Ni2PdF8 (C2/m) was studied in HSE06, where its sizes of the largest moments within atomic spheres (Ni) equals 1.74 μB. Within r2SCAN, monoclinic RhTi<sub>6</sub>S<sub>12</sub> (C2/m, monoclinic) is found to have an elastic constant (C46) of -7.8 GPa. Within r²SCAN+rVV10, RbLiSnSe2 (C2/m) is found to have a nearest neighbours (Li–Se) of 2.52 Å, a nearest neighbours (Sn–Se) of 2.70 Å and a nearest neighbours (Rb–Se) of 3.52 Å. Within r²SCAN+rVV10, P63/mcm Hf5Si3(10-10) on P63mc AlN(11-20) (remark: this method failed a lab check: work of separation) is found to have a work of separation of 3.00 J/m². W4TiC5 (Amm2) was studied in r2SCAN, where its electron-phonon coupling constant λ equals 0.893 and its electrons' mean free path at 300 K equals 2.442 nm. Within RPA@r²SCAN, fluorite-type SiO2 (Fm-3m) is found to have an energy of formation of -1.8 eV/atom. Measurements on SiO2 (phase not stated) find a formation enthalpy of -911 kJ/mol (298 K, crystalline). Within Meep, on r²SCAN, rutile vanadium dioxide (P4<sub>2</sub>/mnm, tetragonal) is found to have a wire-grid extinction ratio at 365 nm of 15.2 dB and a wire-grid transmittance at 365 nm of 74 %. tetragonal RbNa<sub>2</sub>TaSe<sub>4</sub> (I-42m, tetragonal) was studied in r²SCAN+rVV10, where its electron density of states mass equals 1.1 m_e, its effective density of conduction states at 300 K equals 3.1e+19 per cm³, its distance to the next conduction band equals 0.05 eV, its hole mass equals 1.6 m_e, its hole density of states mass equals 3.1 m_e and its effective density of valence states at 300 K equals 1.4e+20 per cm³. monoclinic Zr<sub>5</sub>O<sub>2</sub>N (C2/c, monoclinic) was studied in HSE06, where its computed band gap equals 0.0 eV. Within HISS, CoIrNi4Cu2 (I4/mmm) (remark: doubtful: it relaxed to a cell whose proportions differ from the given one's by over 8%) is found to have a density of states within about 0.4 eV of the Fermi level of 0.278 states/eV per atom, a spin polarisation near the Fermi level of -20.10 % and a largest spin moment on one atom of 2.512 μB. orthorhombic Ba<sub>2</sub>MgAs<sub>2</sub> (Cmc2<sub>1</sub>, orthorhombic) was studied in r²SCAN + spin-orbit coupling (remark: The undoped crystal's own electrons and holes change the coefficient by 10 μV/K or more up to 10¹⁸ per cm³ at 900 K, and the second set's often at heavier doping and lower temperature too. Those values hang on the gap, and on giving electrons and holes the same relaxation time. r2SCAN usually makes a gap too narrow. HSE06 gives these bands a gap of 1.40 eV), where its undoped Seebeck coefficient (600 K) equals -323 μV/K and its undoped Seebeck coefficient (900 K) equals -291 μV/K. rhombohedral Sc<sub>2</sub>SnN (R-3m, rhombohedral) was studied in r2SCAN, where its shear modulus equals 75.2 GPa, its Young's modulus equals 185 GPa, its Poisson ratio equals 0.23, its density equals 5.44 g/cm³, its hydrostatic bulk modulus equals 116 GPa and its universal anisotropy index equals 0.24.